DFT results

formula, symmetry, case, method, remark, result
monoclinic AgAsO₂, #5, -, r2SCAN, -, phonon free energy at 50 K 53 meV atom⁻¹; phonon free energy at 100 K 49 meV atom⁻¹; phonon free energy at 200 K 33 meV atom⁻¹; phonon free energy at 600 K -109 meV atom⁻¹; phonon free energy at 1000 K -319 meV atom⁻¹
P63/mmc TaS2(0001) on R-3m KNdS2(10-14), -, -, r2SCAN+rVV10, this method failed a lab check: work of separation, work of separation 0.441 J/m2
tetragonal PbSiP₂ (100) surface, #122, -, r2SCAN+rVV10, perhaps lowered by a distortion, surface formation energy 0.70 J/m2
VGe, Cmcm, -, r2SCAN, -, shear modulus 89.4 GPa; Young's modulus of elasticity 214 GPa; lateral contraction ratio ν 0.20; mass density 6.95 g/cm^3; B 117 GPa; universal anisotropy index A^U 0.83
orthorhombic Sc₃Y₂Ge₄, #62, -, r2SCAN, -, DOS at E_F 0.47 per eV per atom
monoclinic UCa₂K₂S₆, #12, -, HSE06, -, calculated bandgap 2.48 eV
trigonal Ga₂Co₃Zr, #164, -, r2SCAN, -, largest on-site spin moment (sphere-integrated) 1.21 Bohr magnetons
tetragonal Ga₂Ni, #139, -, r2SCAN, -, DOS at E_F 0.36 per eV per atom
tetragonal AlZn₂AgSe₄, #121, conduction electrons, r2SCAN+SOC, -, (PF/τ)_max (300 K) 1.5 ×10¹⁰ W/(m K² s); (PF/τ)_max (600 K) 4.1 ×10¹⁰ W/(m K² s); (PF/τ)_max (900 K) 7.4 ×10¹⁰ W/(m K² s)
orthorhombic WYC₂ (001) surface, #62, "outermost layer C, subsurface W", r2SCAN, -, direction-averaged surface stress (tensile positive) -2.5 N/m
SrC2O2N2, R3c, "O vacancy, site 18b at 0.17 0.42 0.54", r2SCAN with HSE06 band edges, further charges may be stable, ZPL of the conduction-band-to-defect transition (initial charge state +1) 3.30 eV; E_rel (e⁻ capture at q = +1) 1.66 eV; average phonon energy ⟨ħω⟩ for electron trapping at a defect of charge +1 110 meV; classical electron capture barrier for charge state +1 0.40 eV; emission peak energy for radiative electron capture in charge state +1 1.64 eV; FWHM at 300 K of the luminescence from electron capture by a centre of charge +1 1.02 eV
cubic MgBa₂H₆, #225, -, optB88-vdW, -, V/N 14.8 Å3/atom
monoclinic C₆H₈O₃, #14, -, r2SCAN+rVV10, -, E_form -0.45 eV per atom
orthorhombic Cd₂Li₂KRbTe₄, #21, -, MACE-MPA-0 (machine-learned potential), -, bulk elastic modulus 16 GPa
Mg2Cd2STe3, Cm, -, PBEsol, -, minimum optical phonon frequency ω_min at the Γ point (imaginary modes negative) 32.10 cm-1
rhombohedral Zn₂Hg₂S₃Te, #160, +1% biaxial strain in the (11-20) plane, PBEsol, -, V/N 24.4 Å3/atom